BaSr2SnO (P4/mmm, no. 123)
functional: PET-OMAD-S (machine-learned potential)
S-wave velocity of the polycrystalline material: 2.446 km/s
Debye temperature ΘD from the average sound velocity: 264.1 K

Ba2TiOS3 (Immm, no. 71)
functional: PBEsol
S-wave velocity of the polycrystalline material: 2.759 km/s
Debye temperature ΘD from the average sound velocity: 328.2 K

La8AsP2NS3 (C2/m)
functional: PET-OMat-S (machine-learned potential)
S-wave velocity of the polycrystalline material: 2.778 km/s
Debye temperature ΘD from the average sound velocity: 303.7 K

Sc4MoWN8 (F222, no. 22)
functional: MACE-MPA-0+D3(BJ) (machine-learned potential)
S-wave velocity of the polycrystalline material: 2.847 km/s
Debye temperature ΘD from the average sound velocity: 407.7 K

Sc8SiC5 (I-4, no. 82)
functional: PET-OMat-S (machine-learned potential)
S-wave velocity of the polycrystalline material: 4.203 km/s
Debye temperature ΘD from the average sound velocity: 553.9 K